* K2NF7 in P-1: r²SCAN spontaneous magnetization 0.13 T
* Bi2WTe5 in P-1: r2SCAN+rVV10 ρ 8.08 g/cc, signed distance to the hull of all other phases (positive above) 39 meV atom⁻¹, cohesive energy E_c 3.42 eV/atom, DOS at the Fermi level 0.07 per eV per atom
* LiPuOTe in P4/nmm: r²SCAN spontaneous magnetization 0.71 T
* ordered In0.75Ga0.25P0.75As0.25 in Amm2, +3% (001) biaxial strain: HSE06 average volume per atom 25.7 Å3/atom
* AuScS2 in R-3m: HSE06 theoretical energy band gap 2.15 eV
* NaCaIrH6 in F-43m: r²SCAN (remark: signs depend on the cell's orientation) electro-optical coefficient r41 3.29 pm/V
* 1L antimonene on an Os(0001) electrode: r2SCAN+rVV10 rigid work of separation 1.80 J/m², vertical distance between the monolayer and the surface 2.46 Å, work function Φ of the contact 5.48 eV, sheet-induced vacuum level shift -1.01 eV
* Cr3Ge/SiGe(001) metal-semiconductor junction: r2SCAN with HSE06 band edges n-type Schottky barrier 0.68 eV, p-type Schottky barrier 0.35 eV